| formula | symmetry | case | theory | remark | result |
|---|---|---|---|---|---|
| YAgOS | #166 | in the YAgOSe lattice | MACE-MPA-0 (machine-learned potential) | - | wavenumber of the lowest-lying optical phonon at the Brillouin zone centre (negative if imaginary) 60.26 cm^-1 |
| C2H2Cl4 | P21/c | at 2 GPa | rVV10 | - | calculated VBM–CBM gap 4.62 eV |
| pabstite (BaSnSi₃O₉) | - | Al_Si defect | r2SCAN with HSE06 band edges | further charges may be stable | PL band width W(300 K) for electron capture by the 0 state 0.75 eV |
| CaPb₂As₂O₆ | #12 | - | DFT-HSE06 | - | calculated VBM–CBM gap 2.86 eV |